DFT-r2SCAN gives M23C6-type Mo2Cr21C6 a volume dependence of the magnetic moment, ∂ln m/∂ln V of 9.75 and a bulk modulus −V(∂P/∂V) of 87.0 GPa.
r2SCAN+rVV10 gives BaCrSe3 (C222_1, orthorhombic) a volume dependence of the magnetic moment, ∂ln m/∂ln V of 0.46 and a bulk modulus −V(∂P/∂V) of 45.1 GPa.
DFT-r2SCAN predicts that NiOTe (P4/nmm, tetragonal) has a volume dependence of the magnetic moment, ∂ln m/∂ln V of 0.33 and a bulk modulus −V(∂P/∂V) of 56.8 GPa.
DFT-r2SCAN gives Co6AgP4 (P-6m2, hexagonal) a volume dependence of the magnetic moment, ∂ln m/∂ln V of 3.81 and a bulk modulus −V(∂P/∂V) of 218 GPa.
DFT-r2SCAN predicts that Ba3Sr2InAl5 (P-6m2, hexagonal) has a volume dependence of the magnetic moment, ∂ln m/∂ln V of 5.43 and a bulk modulus −V(∂P/∂V) of 31.0 GPa.
DFT-r2SCAN gives Ag3V4S8 (Cm, monoclinic) a volume dependence of the magnetic moment, ∂ln m/∂ln V of 0.40 and a bulk modulus −V(∂P/∂V) of 71.4 GPa.
r2SCAN+rVV10 predicts that CrSn3Se6 (R3, rhombohedral) has a volume dependence of the magnetic moment, ∂ln m/∂ln V of 0.92 and a bulk modulus −V(∂P/∂V) of 56.9 GPa.
DFT-r2SCAN gives YZnAl (Pnma, orthorhombic) a volume dependence of the magnetic moment, ∂ln m/∂ln V of -1.62 and a bulk modulus −V(∂P/∂V) of 75.3 GPa.